First-principles data

Crystal  Theory  Shortest nearest-neighbor distance across the interface [Å]  Interfacial dipole energy [eV]
cubic YbIn(110)/cubic GaN(110) junction  r2SCAN+rVV10  2.23  -0.82
tetragonal TiAl3(112)/cubic AlP(110) junction  r2SCAN+rVV10  2.44  -0.44
trigonal PdTe2(0001)/TiO2(101) (I4_1/amd) junction  r2SCAN+rVV10  2.99  -0.40
Fm-3m Ag(100) on P63cm GdInO3(10-10)  r2SCAN+rVV10  2.28  0.618